First-principles data

r2SCAN meta-GGA predicts that cubic CaS (calcium sulphide) (No. 216) has a LTC in the direction of easiest heat flow at room temperature from the phonon Boltzmann equation at the r2SCAN level of 16.30 W/m·K.

r2SCAN meta-GGA gives tetragonal SnMg2SiN4 (No. 121) a LTC in the direction of easiest heat flow at room temperature from the phonon Boltzmann equation at the r2SCAN level of 53.08 W/m·K.

r2SCAN+rVV10 gives wurtzite zinc(II) sulfide (temperature: 300) a LTC in the direction of easiest heat flow at room temperature from the phonon Boltzmann equation at the r2SCAN level of 39.29 W/m·K, an isotopically pure average lattice thermal conductivity at room temperature (r2SCAN, BTE) of 42.83 W/m·K, a 4-phonon to total scattering rate ratio for heat-carrying modes (phonon BTE, r2SCAN, 300 K) of 22.8 %, a phonon mean-free-path at a normalised accumulated thermal conductivity of 0.5 at room temperature (Peierls–Boltzmann equation, r²SCAN) of 360.9 nm, a r2SCAN phonon thermal conductivity in the a direction at room temperature from Boltzmann transport theory of 38.17 W/m·K and a lattice thermal conductivity along the b axis at room temperature (BTE, r2SCAN) of 38.17 W/m·K. When ZnS (wurtzite, P63mc) is measured, the thermal conductivity is 27 W/(m K) (in the basal plane).